formula & space group & theory & remark & result \\
\hline
NaCoF3 & P21/c & r2SCAN+U & - & cell volume 234.0 Å³; number of atoms in the cell 20 \\
Ni2AgSn & Amm2 & DFT-PBEsol & - & cell volume 228.6 Å³; number of atoms in the cell 16; volume per atom 14.29 Å³ \\
V2Cd2O7 & P-31m & r2SCAN+U & - & cell volume 182.6 Å³; number of atoms in the cell 11 \\
NbLaBa2O6 & Amm2 & DFT-PBE & - & cell volume 368.6 Å³; number of formula units Z 2; volume per atom 18.43 Å³ \\
Ag2TeF6 & R-3 & rVV10 & - & cell volume (hexagonal axes, 27 atoms) 416.9 Å³ \\
Hf3S5Se & Cm & PET-MAD-S 1.6+D3(BJ) (machine-learned potential) & - & cell volume 412.5 Å³; number of atoms in the cell 18 \\
half-Heusler RhZrSb & - & optPBE-vdW & - & cell volume (12 atoms) 255.6 Å³ \\
Pb2Si3C3Sn2 & R3m & rev-vdW-DF2 & - & cell volume (hexagonal axes, 30 atoms) 573.3 Å³ \\
K3TlI4 & Pm-3m & r2SCAN+rVV10 & - & cell volume (8 atoms) 341.5 Å³ \\
Pu2C3-type Y2C3 & - & PET-OMat-S (machine-learned potential) & - & cell volume (Z = 8) 559.5 Å³ \\
YLaO2Br2 & P4mm & DFT-r2SCAN & - & cell volume (Z = 1) 131.9 Å³ \\
MoW3C4 & Amm2 & MACE-MPA-0 (machine-learned potential) & - & cell volume 164.1 Å³; number of formula units Z 2 \\
CsKTeSe & P3m1 & PET-MAD-S 1.6+D3(BJ) (machine-learned potential) & - & cell volume (4 atoms) 173.4 Å³ \\
CdZnO2 & P-4m2 & MACE-MPA-0+D3(BJ) (machine-learned potential) & - & cell volume 56.77 Å³; number of formula units Z 1 \\
Ge4Si3C & Pm & GFN1-xTB (tight binding) & doubtful: it relaxed to a cell whose proportions differ from the given one's by over 8% & cell volume (8 atoms) 163.7 Å³ \\
wolframite-type MoNiO4 & - & PET-OMat-S (machine-learned potential) & - & cell volume 131.3 Å³; number of formula units Z 2; volume per atom 10.94 Å³ \\
AuBiS2 & P3_121 & r2SCAN+rVV10 & - & cell volume (Z = 3) 292.4 Å³ \\
Al2Si2O7 & C2/c & DFT-r2SCAN & - & cell volume 462.9 Å³; number of formula units Z 4; volume per atom 10.52 Å³ \\
SnHg3Ca2 & R-3m & PBE+D3(BJ) & - & cell volume (hexagonal axes) 466.5 Å³; number of formula units Z 3 \\
Au3PbO6 & C2/m & DFT-r2SCAN & - & cell volume (Z = 2) 295.0 Å³ \\
Co2Ag & P-3m1 & DFT-PBEsol & - & cell volume (Z = 2) 75.68 Å³ \\
Rh2NiTe6 & P-31m & DFT-r2SCAN & - & cell volume (Z = 1) 219.6 Å³; volume per atom 24.40 Å³ \\
OsNbLiSi & F-43m & SCAN & - & cell volume (Z = 4) 217.9 Å³ \\
MgZn3Al12 & P4/mmm & DFT-r2SCAN & - & cell volume 257.3 Å³; number of formula units Z 1 \\
Ga2Rh & I4/mcm & MS-B86bl & - & cell volume 193.0 Å³; number of formula units Z 4 \\
MoTaSn4Ti14O40 & P-1 & DFT-r2SCAN & - & cell volume (60 atoms) 655.8 Å³ \\
TaAlBa2O6 & Fm-3m & DFT-PBEsol & - & cell volume (Z = 4) 505.2 Å³ \\
MoCr3W2 & Amm2 & PET-OMat-S (machine-learned potential) & - & cell volume (Z = 2) 166.8 Å³ \\
LiSbTe2 & R-3m & vdW-DF-cx & - & cell volume (hexagonal axes) 332.2 Å³; number of atoms in the cell 12 \\
SrCa2Te3 & P-3m1 & PET-OMat-S (machine-learned potential) & - & cell volume 206.9 Å³; number of atoms in the cell 6; volume per atom 34.48 Å³ \\
CeZn2Al2 & I4/mmm & DFT-r2SCAN & - & cell volume (10 atoms) 192.1 Å³ \\
BaTi2InO6 & Cm & DFT-r2SCAN & - & cell volume 316.1 Å³; number of atoms in the cell 20 \\